{"formula": "LiRhIn2", "sg": "Fm-3m, no. 225", "xc": "DFT (r2SCAN)", "conventional cell volume (16 atoms) [Å³]": 271.2}
{"formula": "LaAlOSe2", "sg": "C2/m, no. 12", "xc": "DFT (r2SCAN)", "conventional cell volume [Å³]": 381.6, "number of formula units Z": 4, "volume per atom [Å³]": 19.08}
{"formula": "Cu2ZnSnS4", "sg": "I-42m", "xc": "DFT-PBEsol", "conventional cell volume [Å³]": 310.5, "number of formula units Z": 2}
{"formula": "B2 NiMn", "sg": "Pm-3m", "xc": "MEAM (force field)", "conventional cell volume (2 atoms) [Å³]": 23.36, "volume per atom [Å³]": 11.68}
{"formula": "Co3Zn", "sg": "P-6m2, no. 187", "xc": "DFT (r2SCAN)", "conventional cell volume [Å³]": 45.36, "number of formula units Z": 1}
{"formula": "TaNbSi", "sg": "Fmmm, no. 69", "xc": "HISS+SOC", "conventional cell volume (Z = 8) [Å³]": 383.1}
{"formula": "Ta2Ru3Al3", "sg": "Pmmm, no. 47", "xc": "PET-OMat-S (machine-learned potential)", "conventional cell volume [Å³]": 121.4, "number of atoms in the cell": 8, "volume per atom [Å³]": 15.17}
{"formula": "Ag7S2ClF2", "sg": "Imm2, no. 44", "xc": "DFT (r2SCAN)", "conventional cell volume (Z = 2) [Å³]": 432.7}
{"formula": "SrMg2N2", "sg": "P-3m1, no. 164", "xc": "PET-OMAD-S (machine-learned potential)", "conventional cell volume (5 atoms) [Å³]": 71.23}
{"formula": "high-temperature V3O5", "sg": "C2/c", "xc": "r²SCAN+U", "conventional cell volume (Z = 4) [Å³]": 327.7}
{"formula": "V2F5", "sg": "C2/c, no. 15", "xc": "DFT (r2SCAN)", "conventional cell volume [Å³]": 347.5, "number of atoms in the cell": 28}
{"formula": "Cd2Hg8SeS3Te6", "sg": "Pm", "xc": "DFT-PBEsol", "conventional cell volume [Å³]": 622.1, "number of formula units Z": 1}